Computed values

Co7Si6O12Cl14 (space group No. 143)
functional: r2SCAN+U+rVV10
largest site-resolved magnetic moment: 2.66 Bohr magnetons
magnetic polarization J: 0.00 T
energy by which FM order is favored over the best competing order: -1 meV per magnetic atom

intermetallic VCu2Bi (space group No. 139)
functional: r2SCAN+rVV10
largest site-resolved magnetic moment: 2.66 Bohr magnetons
magnetic polarization J: 0.00 T
magnitude of the spin polarisation of the Fermi-level density of states: 0.00 %
energy by which FM order is favored over the best competing order: -24 meV per magnetic atom

CuPO3F (space group P-1)
functional: r2SCAN+U+rVV10
largest site-resolved magnetic moment: 0.77 Bohr magnetons
magnetic polarization J: 0.00 T
energy by which FM order is favored over the best competing order: -4 meV per magnetic atom

BaCa2LaMnFeNb2O12 (space group No. 9)
functional: r2SCANh
largest site-resolved magnetic moment: 4.08 Bohr magnetons
magnetic polarization J: 0.00 T
energy by which FM order is favored over the best competing order: -117 meV per magnetic atom

KFeSi3O8 (space group P-1)
functional: r2SCANh
largest site-resolved magnetic moment: 3.83 Bohr magnetons
magnetic polarization J: 0.00 T
energy by which FM order is favored over the best competing order: -6 meV per magnetic atom

Fe6GaAl5 (space group Cmmm)
functional: r2SCAN
largest site-resolved magnetic moment: 2.49 Bohr magnetons
magnetic polarization J: 0.00 T
magnitude of the spin polarisation of the Fermi-level density of states: 0.00 %
energy by which FM order is favored over the best competing order: -121 meV per magnetic atom

intermetallic Y2Cr3Sn5 (space group No. 74)
functional: r2SCAN
largest site-resolved magnetic moment: 3.02 Bohr magnetons
magnetic polarization J: 0.00 T
magnitude of the spin polarisation of the Fermi-level density of states: 0.00 %

cubic antiperovskite Ni3CuN
functional: r2SCAN
largest site-resolved magnetic moment: 0.31 Bohr magnetons
magnetic polarization J: 0.23 T
magnitude of the spin polarisation of the Fermi-level density of states: 43 %
energy by which FM order is favored over the best competing order: 9 meV per magnetic atom